First-principles data

We ran r²SCAN on V3Si4Ge2 (C2) and found that its atomic volume is 13.1 Å³/atom.
We ran r²SCAN on Zr2N2Te (P-3m1) (remark: metallic, and in good metals electrons carry most of the heat) and found that its K/G is 1.94, its vl is 5.94 km s⁻¹, its transverse elastic wave velocity vt is 3.28 km s⁻¹, its average sound speed v_avg is 3.66 km s⁻¹, its characteristic Debye temperature Θ is 426 K and its minimum phonon thermal conductivity is 1.1 W/(m·K).
When SnCu3Br2F6 (C2/m) is calculated with r2SCAN+U, the atomic volume is 19.3 Å³/atom.
When Be replacing B in CuBS2 (I-42d) (Δμ at the growth limit of lowest defect ΔHf) is calculated with r2SCAN with HSE06 band edges, the defect formation energy at mid-gap is -0.31 eV.
When V4S2Te3Se3 (Pm) is calculated with r2SCAN+rVV10, the magnetic moment is 0.33 μB per atom.
When Ti2HfGeC4 (P3m1) is calculated with BEEF-vdW (remark: doubtful), the harmonic average of the effective mass of holes over crystal directions is 1.618 m_e.
We ran N12 on InScS2 (P63/mmc) ((0001)-plane biaxial strain: -1.5%) and found that its lowest zone-center optical phonon frequency (negative if imaginary) is 19.00 cm^-1.
We ran r2SCAN+rVV10 on 2H-LiNbS2 (P63/mmc) and found that its magnetic moment is 0.00 μB per atom.
When Rb2CuBr3 (Pnma) is calculated with r2SCAN+rVV10 shifted to the HSE06 gap, the a-axis refractive index at 589 nm is 1.77, the refractive index along the b axis at 589 nm is 1.80 and the RI at 589 nm (along c) is 1.76.
We ran r²SCAN on Pt3RuLa2Si4 (P-4m2) and found that its electric field gradient Vzz at La is 4.35 ×10²¹ V/m², its asymmetry parameter of the electric field gradient at La is 0.25, its magnitude of CQ(La) is 21.7 MHz, its highest ν_NQR(La) is 4.61 MHz and its asymmetry parameter of the electric field gradient at Ru is 0.00.
When BaLuO6I (P312) is calculated with PBEsol+D3(BJ) (remark: doubtful), the harmonic average of the effective mass of holes over crystal directions is 5.738 m_e.
We ran r2SCAN+rVV10 on defect chalcopyrite Al2CdTe4 and found that its percent a-axis strain at 1% volumetric strain is 0.38 and its Δc/c0 in percent at a ΔV/V0 of 1% is 0.24.